First-principles data

- copper zinc germanide (Cu3ZnGe) [No. 166]: r²SCAN (remark: metallic, and in good metals electrons carry most of the heat) Pugh ratio (K/G) 2.20, compressional wave velocity 4.74 km/s, shear sound velocity 2.52 km/s, mean sound velocity v_m 2.82 km/s, Debye temperature T_D 349 K, minimum phonon thermal conductivity 0.94 W/(m·K)
- lanthanum zinc germanide (LaZn3Ge) [No. 63]: r²SCAN plasma energy 4.55 eV, v_F,rms 7.23 ×10⁵ m/s, bulk resistivity × electron mean free path 17.7 ×10⁻¹⁶ Ω m², plasma frequency along the direction where it is lowest 4.21 eV, maximum plasma energy ħω_p 4.73 eV, electrical resistivity times electron mean free path (ρ·λ) for transport along the best axis 15.6 ×10⁻¹⁶ Ω m²
- vanadium fluoride (VF4) [No. 14]: rVV10 largest atomic spin magnetic moment 0.803 Bohr magnetons
- Na6CrO4(O2)2 [P21/m]: HSE06 atomic volume 14.3 Å³/atom
- Ba2Zn5Ga3 [P-4m2]: r²SCAN R(450 nm) 57 %, R(550 nm) 57 %, R(633 nm) 59 %, R(650 nm) 60 %
- Fr2LiYAt6 [No. 225], substitutional S on the At site (S_At), 1 in 24: r²SCAN calculated largest E_g near the Fermi energy 3.002 eV, calculated occupied-unoccupied gap 0.000 eV
- Y-Ti-Ir compound YTiIr2 [No. 225]: r²SCAN volumetric mass density 12.4 g/cm^3
- magnesium cobalt hydride (Mg2CoH5) [No. 129]: HSE06 with spin–orbit coupling thermopower of the undoped material at 900 K assuming DOS-proportional scattering -527 μV K⁻¹